Computed values

r²SCAN+D3(BJ) run on trigonal WMo2TiSe8 (space group No. 156) finished: unit cell volume (Z = 1) = 250.0 Å³
DFT-r2SCAN run on monoclinic Ti3Se2S2Br4 (space group No. 10) finished: unit cell volume = 284.4 Å³, number of formula units Z = 1
PET-OMat-S (machine-learned potential) run on orthorhombic Hf2TaNbC4 (space group No. 65) finished: unit cell volume = 189.8 Å³, number of formula units Z = 2
DFT-r2SCAN run on hexagonal YbPt2B (space group No. 180) finished: unit cell volume (12 atoms) = 192.7 Å³